| Crystal | Symmetry | Case | Method | Remark | Formation energy [eV] |
|---|---|---|---|---|---|
| CrGeTe3 | R-3 | Vac_Te[0] center, Te-rich conditions | r²SCAN+rVV10 | - | 1.85 |
| GeHfTe4 | Cmc2_1 | Vac_Te[0] center, under Te-rich growth conditions, 4a site at x = 0, y = 0.48, z = 0.47 | r²SCAN+rVV10 | - | 0.62 |
| Pt2S3Se5Ti2 | Pm | Vac_Pt[0] center (site 2 of 2), 24-atom cell, μ_i = μ_i(pure element) | LDA | doubtful: it includes the strain energy of another functional's geometry | 3.67 |
| Ti-Rh-Co-Zn compound TiRhCoZn | F-43m | Vac_Ti[0] center, 32-atom cell, μ_i = μ_i(pure element) | PBEsol | - | 4.15 |
| chromium arsenide CrAs2 | Pnn2 | Cu_i[0] center, 36-atom host supercell, As-rich regime | r²SCAN | doubtful: it includes the strain energy of another functional's geometry | 2.45 |
| As4BGa3 | P1 | Vac_Ga[0] center (site 3 of 3), 32-atom cell, μ_i = μ_i(pure element) | LDA | doubtful: it includes the strain energy of another functional's geometry | 2.87 |
| Y2Fe2CSi2 | C2/m | neutral Fe vacancy, 28-atom cell, from the pure elements | PBEsol | - | 3.25 |
| yttrium scandium indium nitride YSc3In2N6 | P-3m1 | Vac_In[0] center, 36-atom cell, μ_i = μ_i(pure element) | HSE06 | doubtful: it includes the strain energy of another functional's geometry | 6.49 |
| scandium ruthenium phosphide ScRu2P2 | I4/mmm | Vac_Ru[0] center, 25-atom cell, μ_i = μ_i(pure element) | HSE06 | doubtful: it includes the strain energy of another functional's geometry | 2.19 |
| Cl5O6Si2Sm3 | C2/m | Vac_Sm[0] center, 8j site at (0.17, 0.25, 0.67), Sm-rich conditions | r²SCAN | - | 13.74 |
| Ti-Al compound TiAl | I4_1/amd | Ti_Al[0] center, 36-atom host supercell, Ti-rich regime | r²SCAN | - | 0.11 |
| ordered Si3.5Ge1.5C2 | P1 | Li_i[0] center, 28-atom cell, μ_i = μ_i(pure element) | MS1 | doubtful: it includes the strain energy of another functional's geometry | 1.04 |